DFT results

* Sc4Ag4AlIn3 (space group Imm2): optB88-vdW (remark: doubtful: it includes the strain energy of another functional's geometry) enthalpy of mixing ΔH_mix from the P-6m2 end members ScAgIn and ScAgAl 2.805 meV/atom